Calculated properties

Sr2YbNbO6 (space group P21/c), at T = 600 K / DFT-r2SCAN / phonon frequency below which 50% of the heat is carried for a grain size of 100 nm: 62 cm⁻¹ / phonon frequency below which 90% of the heat is carried for a grain size of 100 nm: 197 cm⁻¹
MgHg2S3 (space group Cmc21), at T = 300 K / r2SCAN+rVV10 / phonon frequency below which 50% of the heat is carried for a grain size of 100 nm: 27 cm⁻¹ / phonon frequency below which 90% of the heat is carried for a grain size of 100 nm: 151 cm⁻¹
GaSb3(PO4)6 (space group R3), at T = 600 K / DFT-r2SCAN / phonon frequency below which 50% of the heat is carried for a grain size of 100 nm: 59 cm⁻¹ / phonon frequency below which 90% of the heat is carried for a grain size of 100 nm: 256 cm⁻¹
chalcopyrite ZnGeSb2 (space group I-42d), at 600 K / r2SCAN+rVV10 / phonon frequency below which 50% of the heat is carried for a grain size of 100 nm: 51 cm⁻¹ / phonon frequency below which 90% of the heat is carried for a grain size of 100 nm: 105 cm⁻¹
Sr2GaSiP (space group P21/m), at T = 600 K / r2SCAN+rVV10 / phonon frequency below which 50% of the heat is carried for a grain size of 100 nm: 59 cm⁻¹ / phonon frequency below which 90% of the heat is carried for a grain size of 100 nm: 121 cm⁻¹
CeVO4Cl (space group C2/m), at T = 600 K / DFT-r2SCAN / phonon frequency below which 50% of the heat is carried for a grain size of 100 nm: 59 cm⁻¹ / phonon frequency below which 90% of the heat is carried for a grain size of 100 nm: 693 cm⁻¹
CaCuP2O7 (space group P21/c), at T = 600 K / DFT-r2SCAN / phonon frequency below which 50% of the heat is carried for a grain size of 100 nm: 69 cm⁻¹ / phonon frequency below which 90% of the heat is carried for a grain size of 100 nm: 228 cm⁻¹
Y2WO6 (space group P42/mnm), at 300 K / DFT-r2SCAN / phonon frequency below which 50% of the heat is carried for a grain size of 100 nm: 80 cm⁻¹ / phonon frequency below which 90% of the heat is carried for a grain size of 100 nm: 217 cm⁻¹
ZnInGaTe4 (space group I-4), at 300 K / r2SCAN+rVV10 / phonon frequency below which 50% of the heat is carried for a grain size of 100 nm: 38 cm⁻¹ / phonon frequency below which 90% of the heat is carried for a grain size of 100 nm: 69 cm⁻¹
MgIn2Te4 (space group I-4), at 300 K / r2SCAN+rVV10 / phonon frequency below which 50% of the heat is carried for a grain size of 100 nm: 32 cm⁻¹ / phonon frequency below which 90% of the heat is carried for a grain size of 100 nm: 60 cm⁻¹
LiDyP4O12 (space group C2/c), at T = 600 K / DFT-r2SCAN / phonon frequency below which 50% of the heat is carried for a grain size of 100 nm: 62 cm⁻¹ / phonon frequency below which 90% of the heat is carried for a grain size of 100 nm: 702 cm⁻¹
stranskiite (CuZn2(AsO4)2), at T = 600 K / DFT-r2SCAN / phonon frequency below which 50% of the heat is carried for a grain size of 100 nm: 69 cm⁻¹ / phonon frequency below which 90% of the heat is carried for a grain size of 100 nm: 202 cm⁻¹
NaLi2LaP2 (space group P-3m1), at 600 K / DFT-r2SCAN / phonon frequency below which 50% of the heat is carried for a grain size of 100 nm: 63 cm⁻¹ / phonon frequency below which 90% of the heat is carried for a grain size of 100 nm: 206 cm⁻¹
KSi2N3 (space group Cmc21), at 300 K / DFT-r2SCAN / phonon frequency below which 50% of the heat is carried for a grain size of 100 nm: 185 cm⁻¹ / phonon frequency below which 90% of the heat is carried for a grain size of 100 nm: 455 cm⁻¹
Sr2YAlS5 (space group Cmc21), at T = 600 K / DFT-r2SCAN / phonon frequency below which 50% of the heat is carried for a grain size of 100 nm: 62 cm⁻¹ / phonon frequency below which 90% of the heat is carried for a grain size of 100 nm: 208 cm⁻¹
Pr4O4Se3 (space group Amm2), at T = 600 K / DFT-r2SCAN / phonon frequency below which 50% of the heat is carried for a grain size of 100 nm: 68 cm⁻¹ / phonon frequency below which 90% of the heat is carried for a grain size of 100 nm: 357 cm⁻¹